[r2SCAN] VPd12Cu3 (P4/mmm, tetragonal): mean Bader charge (V) = 1.31 e, mean Bader charge (Pd) = -0.18 e, mean Bader charge (Cu) = 0.30 e
[LDA] Ta2Ge (I4/mmm, tetragonal): volume = 16.4 Å³/atom
[r2SCAN] MgZr2Ni (P4mm, tetragonal): colour CIELAB (L*) = 81, colour CIELAB (a*) = 2, colour CIELAB (b*) = 2, colour CIELAB (C*) = 3
[r2SCAN+rVV10] Sn3Te2Se(10-10) surface (P-3m1, trigonal), terminated by Sn (out of SnTe), with Te (out of SnTe) and SnSe beneath: outer atoms move out from slab middle (Sn) = -0.43 Å
[r2SCAN+rVV10] Bi3SiS6(110) surface (Cmc21, orthorhombic): surface energy = 0.15 J/m2
[r2SCAN] hexagonal manganese monoantimonide(0001) surface, terminated by a half layer of Mn, with Sb beneath: tensile surface stress averaged over directions = 0.7 N/m
[LDA] chalcopyrite silver gallium ditelluride: theoretical band gap = 0.25 eV; vs experimental value: band gap 1.32 eV (chalcopyrite, direct)
[HSE06+SOC] InGaAs (43.75% In)/GaAsSb (25% Sb) heterojunction on a (001) In0.375Al0.625As substrate: electron barrier from the first layer into the second = 0.277 eV, hole barrier from the first layer into the second = -0.254 eV, theoretical first layer's gap = 0.719 eV, theoretical second layer's gap = 0.742 eV
[r2SCAN] In4SnS4 (Pa-3, cubic): volume = 27.4 Å³/atom
[r2SCAN+U] VO2(M2) (C2/m): energy above hull = 9 meV/atom, density = 4.65 g/cm³; vs experimental value: density 4.05 g/cm³ (VO2(B))
[r2SCAN] Ti3V3Ir2 (Pmm2, orthorhombic): mean Bader charge (Ti) = 1.12 e, mean Bader charge (V) = 0.65 e, mean Bader charge (Ir) = -2.65 e
[r2SCAN] V2Co3Rh3 (Pmmm) (remark: metallic, and in good metals electrons carry most of the heat): bulk over shear modulus = 1.98, longitudinal sound speed = 6.06 km/s, transverse sound speed = 3.33 km/s, mean sound speed = 3.71 km/s, Debye temperature = 476 K, minimum lattice thermal conductivity = 1.3 W/(m K)